EuZnB5O10 (space group P2_1/c) | r2SCAN meta-GGA | site moments (Eu): 5.96 μB
hexagonal Co (10-11)/trigonal Si3N4 (10-10) | r2SCAN+rVV10 (remark: this method failed a lab check: work of separation) | work of separation: 2.53 J/m²
EuNi2P2 (space group I4/mmm) | r2SCAN meta-GGA | formation energy: -1.0 eV per atom
Hf3Co2Ni2Si5 (space group Pmm2) | r2SCAN meta-GGA | lattice constant a: 3.960 Å | lattice constant b: 8.051 Å | lattice constant c: 5.710 Å | density: 8.312 g/cm³ | mean distance to the nearest neighbour: 2.376 Å | shortest distance from Si to its first shell of neighbours: 2.296 Å
ScUS3 (space group Cmcm) | r2SCAN meta-GGA | bulk over shear modulus: 1.80 | longitudinal sound speed: 4.97 km/s | transverse sound speed: 2.81 km/s | mean sound speed: 3.13 km/s | Debye temperature: 336 K | minimum lattice thermal conductivity: 0.77 W/(m K)
Be2TeS (space group I-42d), Be-site Li (LiBe) | r2SCAN with HSE06 band edges (remark: further charges may be stable) | zero phonon line (electron capture at charge 0): 2.25 eV
IrRu on an a-ZrO2 substrate | r2SCAN with HSE06 band edges (remark: a learned potential made the glass; doubtful) | hole barrier: 3.23 eV
Sr3CaRu2O9 (space group P21/c) | r2SCAN + SOC | magnetic anisotropy constant: 0.32 MJ/m³ | magnetic anisotropy energy: 0.19 meV per magnetic atom
RuB (ruthenium monoboride), (11-20) film, about 7 Å thick, with Os for the outermost Ru | PBEsol+DMFT | largest lasting moment of a d shell in the paramagnet: 0.099 μB | largest instantaneous moment of a d shell: 1.510 μB | mass enhancement of the quasiparticles: 1.063
Ba2Pd2Sn (space group C2/c) | r2SCAN meta-GGA | absorption of a small sphere in water (400 to 700 nm): 24 μm²/μm³ | absorption of a small sphere in water (700 to 1350 nm): 6.2 μm²/μm³
ScZr2Zn (space group P4mm) | r2SCAN meta-GGA | electrons per atom (filled shells, Sc 3d): 1.9 | band centre from the Fermi level (filled shells, Sc 3d): -1.23 eV | electrons per atom (filled shells, Zr 4d): 3.2 | band centre from the Fermi level (filled shells, Zr 4d): -1.38 eV | electrons per atom (filled shells, Zn 3d): 9.9 | band centre from the Fermi level (filled shells, Zn 3d): -7.25 eV
HfRuI6 (space group P-31m) | r2SCAN meta-GGA (remark: doubtful: it includes the strain energy of another functional's geometry) | formation energy: -0.9 eV per atom